Computed values

## Ba₃NiO₄ (R3̄c), uniaxial strain ε = -1% along [0001]
rigid-ion Morse (force field) results
volume: 19 Å³/atom